First-principles data

HSE06 run on TiRhCoTl [I-4m2] finished: total spin moment = 0.00 μB per formula unit
PBEsol+U run on In2MnZnF6 [Fm-3m] (remark: other calculations of this phase find no net moment) finished: total spin moment = 5.0 μB per formula unit
r2SCAN+rVV10 run on Zr2N2Po [Pnma] finished: total spin moment = 0.00 μB per formula unit
r2SCAN+U run on YFe2O4 [P-1] finished: total spin moment = 0.00 μB per formula unit
PBEsol run on RuCr2Pd [P4/mmm] finished: total spin moment = 0.00 μB per formula unit
r2SCAN+U run on Ti2Si2O7 [C2/c] finished: total spin moment = 0.00 μB per formula unit
r2SCAN+rVV10 run on MoReTe2 [Pm] finished: total spin moment = 0.00 μB per formula unit
r2SCAN run on SrZn2O3 [Immm] finished: total spin moment = 0.00 μB per formula unit